First-principles data

* Co3RuNb2 in P63/mmc: PBEsol unit cell volume 155.5 Å³, number of formula units Z 2, volume per atom 12.96 Å³
* TaLu2N3O in Immm: LDA unit cell volume (Z = 2) 179.2 Å³
* SnGeSe2 in R3m: HSE06 unit cell volume (hexagonal axes) 307.6 Å³, number of formula units Z 3, volume per atom 25.63 Å³
* PbSc3C in Pm-3m: PBEsol unit cell volume (Z = 1) 91.71 Å³, volume per atom 18.34 Å³
* pyrite-type palladium disulfide in Pa-3: PET-OMat-S (machine-learned potential) unit cell volume 210.7 Å³, number of formula units Z 4
* ordered Sn0.5Ge0.5Se2 in P-42c: HSE06 unit cell volume (12 atoms) 358.2 Å³
* CdZn4Se4Te in R3m: r²SCAN unit cell volume (hexagonal axes) 749.2 Å³, number of formula units Z 3
* NiCo2Zr in Cmcm: r²SCAN unit cell volume 212.6 Å³, number of formula units Z 4
* ordered CaHf0.5Zr0.5S3 in R3: WC unit cell volume (hexagonal axes, 30 atoms) 692.0 Å³
* potassium azide in R-3m: PET-OMat-S (machine-learned potential) unit cell volume (hexagonal axes) 255.5 Å³, number of atoms in the cell 12
* NbCrAs2Cl2 in P2/m: PBEsol unit cell volume 113.8 Å³, number of formula units Z 1
* TiRh2In in P4/mmm: LDA unit cell volume (Z = 1) 59.85 Å³
* β-AuTi3: r2SCAN+D3 unit cell volume (Z = 2) 129.0 Å³
* GaCu3Sr in I4mm: r²SCAN unit cell volume (Z = 2) 181.3 Å³
* Al2SeS in P-6m2: PET-OMat-S+D3(BJ) (machine-learned potential) unit cell volume 182.9 Å³, number of formula units Z 2
* Ti2PbBaO6 in I4mm: PBE (remark: doubtful: it relaxed to a cell whose proportions differ from the given one's by over 8%) unit cell volume (Z = 2) 279.4 Å³
* Al3IrTi2 in R-3m: PBEsol unit cell volume (hexagonal axes, 18 atoms) 274.0 Å³
* FeTaGe in Pnma: MACE-MPA-0 (machine-learned potential) unit cell volume (Z = 4) 172.0 Å³
* Ni4YGd in F-43m: r²SCAN unit cell volume 362.9 Å³, number of atoms in the cell 24, volume per atom 15.12 Å³
* CrK3F6 in Fm-3m: r2SCAN+U unit cell volume 663.6 Å³, number of formula units Z 4, volume per atom 16.59 Å³
* Pb2AlPd3Br2 in Imm2: LDA unit cell volume (Z = 2) 358.3 Å³, volume per atom 22.39 Å³
* ZnHgS2 in P63mc: PBEsol unit cell volume 176.8 Å³, number of formula units Z 2
* Sr3PbSn2O9 in P-3m1: r²SCAN unit cell volume (15 atoms) 210.1 Å³, volume per atom 14.00 Å³
* rubidium hexafluorophosphate in R-3: r²SCAN (remark: doubtful: two programs disagree under PBEsol) unit cell volume (hexagonal axes) 340.2 Å³, number of atoms in the cell 24